Computed values

AlInGaPSb₂ (space group C222₁) was studied in LDA, where its volume of the conventional unit cell (24 atoms) equals 642.5 Å³.
Within SOGGA, ordered HgS₀.₇₅Se₀.₂₅ (space group Pmn2₁) is found to have a volume of the unit cell of 416.1 Å³, a number of atoms in the cell of 16 and a volume per atom of 26.01 Å³.
In₅PAs₃Sb (space group Imm2) was studied in PET-OMAD-S (machine-learned potential), where its unit cell volume equals 576.8 Å³ and its number of formula units Z equals 2.
indium tin sulfide (In₂SnS₅) (space group P1) was studied in PBEsol, where its conventional cell volume equals 228.3 Å³ and its number of formula units Z equals 1.
RhPt4Cu3 (space group I4/mmm) was studied in r²SCAN, where its cell volume V (16 atoms) equals 220.0 Å³.
HfZr2RuN4 (space group P-6m2) was studied in PET-MAD-S 1.6 (machine-learned potential), where its unit cell volume equals 90.72 Å³, its number of formula units Z equals 1 and its volume per atom equals 11.34 Å³.
HgSCl (space group P21/m) was studied in PET-OMat-S+D3(BJ) (machine-learned potential), where its unit cell volume (6 atoms) equals 151.3 Å³.
Within r2SCAN+D4, the Ag-Zn compound AgZn₄ (space group C2/m) is found to have a cell volume of 145.5 Å³ and a number of atoms in the cell of 10.
Within PBEsol, tantalum silicide (Ta₂Si₃) (space group C2/m) is found to have a unit-cell volume of 148.6 Å³ and a number of formula units Z of 2.
Within r2SCAN+U, Ni5Te2O12 (space group C2) is found to have a cell volume of 428.6 Å³ and a number of atoms in the cell of 38.
CaAsPN₄ (space group Cc) was studied in BEEF-vdW, where its volume of the unit cell equals 366.1 Å³ and its number of formula units Z equals 4.
Al5NAs2Bi2 (space group R3m) was studied in rVV10, where its unit cell volume (hexagonal axes, Z = 3) equals 738.5 Å³ and its volume per atom equals 24.62 Å³.
Within HSE06, Hf3Rh6Zn2Ga (space group Immm) is found to have a unit cell volume of 363.9 Å³ and a number of atoms in the cell of 24.
ordered Sn₀.₀₆₂₅Ge₀.₀₆₂₅Si₀.₈₇₅ (space group Amm2) was studied in PBE, where its unit cell volume equals 685.2 Å³ and its number of atoms in the cell equals 32.
Within r²SCAN, nickel gallium oxide (Ni₂GaO₄) (space group Pmma) is found to have a volume of the unit cell of 414.1 Å³ and a number of formula units Z of 6.
Within PBEsol, HgPd2Te3 (space group P-3m1) is found to have a volume of the conventional unit cell of 286.2 Å³ and a number of atoms in the cell of 12.
TaMo5 (space group P2/m) was studied in PBEsol, where its cell volume V equals 93.97 Å³, its number of atoms in the cell equals 6 and its volume per atom equals 15.66 Å³.
Within PBE, CrB2 (space group P-6m2) is found to have a volume of the unit cell of 71.73 Å³ and a number of atoms in the cell of 9.
manganese aluminum germanide (Mn₆AlGe) (space group P4/mmm) was studied in r²SCAN, where its volume of the unit cell equals 104.9 Å³ and its number of formula units Z equals 1.
sodium copper rhodium fluoride (NaCuRhF₆) (space group P4₂nm) was studied in r2SCAN+U, where its volume of the conventional unit cell (18 atoms) equals 218.3 Å³ and its volume per atom equals 12.13 Å³.
Li2MnN2 (space group Ibam) was studied in r2SCANh, where its volume of the unit cell equals 202.0 Å³ and its number of atoms in the cell equals 20.
Within r²SCAN, indium tin antimonide (InSnSb) (space group P6₃mc) is found to have a unit cell volume of 179.9 Å³ and a number of atoms in the cell of 6.
Within HISS, the Mg-Fe-Ga compound MgFeGa (space group I4mm) (remark: not the ground state; doubtful: it relaxed to a cell whose proportions differ from the given one's by over 8%) is found to have a volume of the conventional unit cell (Z = 2) of 101.7 Å³ and a volume per atom of 16.95 Å³.
WB₃As₅ (space group P6₃mc) was studied in r²SCAN, where its unit cell volume (18 atoms) equals 277.6 Å³ and its volume per atom equals 15.42 Å³.
Within Stillinger-Weber (force field), Hg2Zn2Se3Te (space group C2) is found to have a unit cell volume (16 atoms) of 427.6 Å³.
Within rev-vdW-DF2, H₃SBr (space group R3m) is found to have a unit-cell volume (hexagonal axes) of 225.5 Å³ and a number of atoms in the cell of 15.
C₁₈H₁₄O (space group P1̄) was studied in r2SCAN+rVV10, where its volume of the conventional unit cell equals 613.8 Å³ and its number of atoms in the cell equals 66.
ordered Hf₀.₅Zr₀.₅O₂ (space group I4₁/a) was studied in r²SCAN, where its unit cell volume (24 atoms) equals 267.0 Å³.
Within r²SCAN, LaMgCuIn (space group F-43m) is found to have a volume of the conventional unit cell (Z = 4) of 376.3 Å³ and a volume per atom of 23.52 Å³.
Within PBEsol, the Sr-Cu-Au-Bi compound Sr₄CuAuBi₂ (space group P4/mmm) is found to have a unit-cell volume (Z = 1) of 241.9 Å³.
Within r²SCAN, lithium calcium niobium nitride (LiCa₃NbN₄) (space group C2/c) is found to have a volume of the conventional unit cell of 588.6 Å³ and a number of formula units Z of 4.
Bi₂S₂Te (space group I4/mmm) was studied in r²SCAN, where its unit cell volume equals 279.2 Å³ and its number of formula units Z equals 2.